Formula, Space group, Functional, Remark, Result
copper gallium sulfide (CuGaS2), P-6m2, PBE+D3(BJ), -, magnetic moment per formula unit 0.48 μB
Br1 Mn2 P1, R3m, rev-vdW-DF2, another spin order may be lower, total magnetic moment per formula unit 1.95 μB
Hf1 O8 Te2 Zr1, P21, r2SCAN+D4, -, total magnetic moment 0.00 μB/formula unit
iron monoaluminide (FeAl), P4/mmm, r²SCAN, -, magnetic moment 0.00 μB/formula unit